compound, symmetry, case, method, remark, result
orthorhombic As1 Li1 O4 Rb2, "Cmc21, No. 36", positive charge carriers (holes), HSE06 + spin-orbit coupling, "The holes are so heavy that they may hop rather than move in bands, which the calculation assumes", S at carrier concentration 1e+18 cm⁻³ and T = 600 K 799 μV K⁻¹; S at carrier concentration 1e+19 cm⁻³ and T = 600 K 601 μV K⁻¹; S at carrier concentration 1e+20 cm⁻³ and T = 600 K 403 μV K⁻¹; S at carrier concentration 1e+21 cm⁻³ and T = 600 K 205 μV K⁻¹
hexagonal B6 Y1 Zr2, "P6/mmm, No. 191", -, DFT-PBEsol, -, cell volume per atom 10.6 Å³ per atom